DFT results

Sc₂InAl in P4/mmm by DFT-r2SCAN -> electrons per atom (filled shells, Al 3p) 2.5, band centre from the Fermi level (filled shells, Al 3p) -2.45 eV
K₂CdGeO₄ in I4̄ by DFT-PBEsol -> bulk modulus 50 GPa
C₁₄H₁₆CuN₆S₂ (010) surface in Cmc2₁, outermost layer N, subsurface 2 H by r²SCAN+rVV10 -> outer atoms move out from slab middle (N) -1.45 Å
Cu₂HgGeSe₃Te in Amm2 by PET-OMat-S (machine-learned potential) -> energy of formation -0.20 eV/atom
CuMoO₄-III, Al substituting for Cu (AlCu), sublattice concentration 1/4 by Hartree-Fock (remark: not the ground state) -> theoretical gap between filled and empty levels 8.874 eV
MgIr₃Al₂ in Cmmm by DFT-r2SCAN -> electrons per atom (filled shells, Ir 5d) 8.3, band centre from the Fermi level (filled shells, Ir 5d) -2.93 eV, electrons per atom (filled shells, Al 3p) 2.3, band centre from the Fermi level (filled shells, Al 3p) -4.47 eV
Sc2W2BC2 in P1 by v2-sregTM -> density of states within about 0.4 eV of the Fermi level 0.421 states/eV per atom
Pb₅Zr₄TiO₁₅ in Cm, F substituting for O (FO), 4b position, fractional coordinates 0.17, 0.24, 0.32, optimal growth conditions for forming the defect by r²SCAN with HSE06 band edges (remark: further charges may be stable) -> formation energy with Fermi level in mid gap -0.27 eV